Within r2SCAN+rVV10, Ag2MnGeTe4 (space group I-42m) is found to have a distance to the next valence band of its spin of 0.00 eV.

Within HSE06 with spin–orbit coupling, an In0.4375Ga0.5625As/In0.4375Ga0.5625P heterostructure, coherently strained to (001)-oriented In0.375Al0.625As is found to have an electron barrier from the first layer into the second of 0.517 eV, a hole barrier from the first layer into the second of 0.287 eV, a computed first layer's gap of 0.719 eV and a computed second layer's gap of 1.52 eV.